tetragonal YPO4(100) covered by trigonal CaMg2N2(0001) was studied in r²SCAN+rVV10, where its work of separation equals 1.05 J/m², its shortest distance across equals 2.01 Å and its interface dipole equals -1.80 eV. Within r²SCAN+rVV10, rhombohedral Ga2O3(0001) covered by trigonal Ge2Sb2Te5(0001) is found to have a work of separation of 0.42 J/m², a shortest distance across of 2.90 Å and an interface dipole of -0.98 eV.